At the r2SCAN level, Ag4ZnPd3O8 [C2/m] (remark: metallic, and in good metals electrons carry most of the heat) shows a longitudinal sound speed of 4.72 km/s, a transverse sound speed of 1.83 km/s, a mean sound speed of 2.07 km/s, a Debye temperature of 262 K and a minimum lattice thermal conductivity of 0.84 W/(m K).